FeGa in Pm-3m by MACE-MPA-0 (machine-learned potential) => volume of the conventional unit cell (2 atoms) 24.98 Å³
YAgSn$_{2}$S$_{4}$ in P2/m by DFT-r2SCAN => cell volume (8 atoms) 185.0 Å³
Nb6WC2N5 in P3m1 by MACE-MPA-0 (machine-learned potential) => cell volume 153.7 Å³, number of atoms in the cell 14, volume per atom 10.98 Å³
In$_{3}$Pb$_{4}$ in R$\bar{3}$m by DFT (LDA) => cell volume (hexagonal axes) 575.6 Å³, number of atoms in the cell 21
SrMg6In2 in P4/mmm by BLYP => unit cell volume 244.2 Å³, number of atoms in the cell 9
alpha-calcium dihydride by DFT-r2SCAN => unit cell volume (Z = 4) 142.1 Å³
GdAgS$_{2}$ in R3m by MACE-MPA-0 (machine-learned potential) => conventional cell volume (hexagonal axes, 12 atoms) 319.4 Å³, volume per atom 26.62 Å³
bismuth oxysulphide in P$\bar{3}$m1 by PBEsol0 => unit cell volume (Z = 1) 89.26 Å³, volume per atom 17.85 Å³
orthorhombic AuTe2I in Pmma by PBE+D3(BJ) => conventional cell volume 246.6 Å³, number of formula units Z 2
CoNi$_{2}$Se in P4/nmm by DFT-r2SCAN => conventional cell volume (Z = 2) 116.3 Å³
KLiSn$_{4}$Br$_{10}$ in I422 by DFT-r2SCAN => volume of the conventional unit cell 999.0 Å³, number of atoms in the cell 32, volume per atom 31.22 Å³
HfPbSi$_{2}$O$_{8}$ in Cmm2 by SevenNet-l3i5 (machine-learned potential) => unit cell volume 255.4 Å³, number of formula units Z 2